Computed values

cubic DyH$_2$(110) on cubic Lu$_2$Ti$_2$O$_7$(110); r2SCAN+rVV10 with HSE06 band edges (remark: this method failed a lab check: a barrier's change between two metals on one substrate; 4f levels left out); electron barrier 0.40 eV; hole barrier 3.87 eV
I4/mmm TiGa3(112) on 4H SiC(11-20); r2SCAN+rVV10 with HSE06 band edges (remark: this method failed a lab check: a barrier's change between two metals on one substrate); electron barrier 1.58 eV; hole barrier 1.57 eV
cubic YPt$_3$(111) on rock-salt LiI(100); r2SCAN+rVV10 with HSE06 band edges (remark: this method failed a lab check: a barrier's change between two metals on one substrate); electron barrier 2.71 eV; hole barrier 2.26 eV
Yb$_3$Ge$_5$/AlAs(001) Schottky contact; r2SCAN with HSE06 band edges (remark: this method failed a lab check: a barrier's change between two contacts on one III–V crystal; this method failed a lab check: a barrier's change between two nitrides or other such compounds on Si or Ge); electron barrier 0.556 eV; hole barrier 1.44 eV
La2Ni3 on InGaP2(001); r2SCAN with HSE06 band edges (remark: this method failed its lab check); electron barrier 0.87 eV; hole barrier 0.86 eV
PtGa2 on GaSb(001); r2SCAN with HSE06 band edges (remark: this method failed a lab check: a barrier's change between two contacts on one III–V crystal; this method failed a lab check: a barrier's change between two nitrides or other such compounds on Si or Ge); electron barrier 0.360 eV; hole barrier 0.178 eV
Au(001)/baddeleyite-structured HfO$_2$($\bar{1}$11); r2SCAN+rVV10 with HSE06 band edges; electron barrier 2.30 eV [measured: Au on HfO2: Schottky barrier for electrons 3.7 eV (film, internal photoemission)]
Ag(111)/CaWO$_4$(001); r2SCAN+rVV10 with HSE06 band edges; electron barrier 1.09 eV